Computed values

We ran MACE-MPA-0 (machine-learned potential) on La2YRhPd2Sn3 (No. 38) and found that its cell volume V is 423.5 Å³ and its number of formula units Z is 2.